Computed values

## Mg3ZnSe4 (space group P-43m, no. 215), Se_Zn defect, optimal growth conditions for forming the defect
r²SCAN+rVV10 with HSE06 band edges results
ΔHf (EF = E_VBM + Eg/2): 1.69 eV

## Cd2GeSiP4 (space group I-4, no. 82), Al_Ge defect, optimal growth conditions for forming the defect
r²SCAN with HSE06 band edges results
ΔHf (EF = E_VBM + Eg/2): 0.02 eV

## alpha-calcium pentafluoroaluminate (space group C2/c, no. 15), Al_Ca defect, optimal growth conditions for forming the defect
r²SCAN with HSE06 band edges results
remark: further charges may be stable
ΔHf (EF = E_VBM + Eg/2): -0.22 eV

## BaB2Se4 (space group Cccm, no. 66), N_Se defect, Wyckoff position 8l (0.25, 0.89, 0), growth limit with the lowest defect formation energy
r²SCAN+rVV10 with HSE06 band edges results
ΔHf (EF = E_VBM + Eg/2): 3.00 eV

## sinoite (disilicon dinitride oxide), As_Si defect, optimal growth conditions for forming the defect
r²SCAN with HSE06 band edges results
remark: further charges may be stable
ΔHf (EF = E_VBM + Eg/2): 4.40 eV

## Cu2MgSnTe4 (space group I-42m, no. 121), F_Te defect, optimal growth conditions for forming the defect
r²SCAN+rVV10 with HSE06 band edges results
remark: further charges may be stable
ΔHf (EF = E_VBM + Eg/2): 2.31 eV

## CdBeSe2 (space group Pna21, no. 33), Se_i defect, optimal growth conditions for forming the defect
r²SCAN with HSE06 band edges results
ΔHf (EF = E_VBM + Eg/2): 2.18 eV

## BaP3 (space group C2/m), Si on P's site, site 4i at 0.41 0 0.02, in the growth that favours it most
r²SCAN+rVV10 with HSE06 band edges results
ΔHf (EF = E_VBM + Eg/2): 1.22 eV

## fibrous red elemental phosphorus (space group P-1, no. 2), Se_P defect, Wyckoff 2i, x = 0.29, y = 0.37, z = 0.33, growth conditions giving the defect its lowest formation energy
r²SCAN+rVV10 with HSE06 band edges results
ΔHf (EF = E_VBM + Eg/2): 0.81 eV

## Zn4Se3S (space group P-43m, no. 215), Se_i defect, optimal growth conditions for forming the defect
r²SCAN with HSE06 band edges results
ΔHf (EF = E_VBM + Eg/2): 2.43 eV

## YCuSe2 (space group P2/m, no. 10), Y_Cu defect, optimal growth conditions for forming the defect
r²SCAN with HSE06 band edges results
remark: further charges may be stable
ΔHf (EF = E_VBM + Eg/2): 2.93 eV

## SrYF5 (space group C2/c, no. 15), Hf_Y defect, optimal growth conditions for forming the defect
r²SCAN with HSE06 band edges results
ΔHf (EF = E_VBM + Eg/2): -2.31 eV